[r2SCAN+rVV10] cubic BaF2(111) deposited on orthorhombic Ag2O3(110): work of interfacial separation = 0.509 J m-2, d_min (film–substrate) = 2.32 Å, interface dipole barrier = -0.480 eV
[r2SCAN+rVV10 shifted to the HSE06 gap] Fr4CdAs2 in R-3m: refractive index in the long-wavelength limit = 2.45, electronic contribution to the dielectric constant = 6.02, real part of the complex refractive index at 589 nm = 3.16, Δn(λ → ∞) = 0.300, birefringence value (Δn) at λ = 589 nm = 0.594, photon energy at which the direct absorption coefficient reaches 1 μm⁻¹ = 1.74 eV
[r2SCAN + SOC] Co4Sc5Sn in P4/mmm, no. 123: spin contribution to the magnetization = 0.12 T
[DFT (r2SCAN)] Ni6Si5 in P2_1/m, no. 11: nickel 3d density of states at the Fermi energy per eV per nickel atom = 0.15, silicon 3p density of states at the Fermi energy per eV per silicon atom = 0.12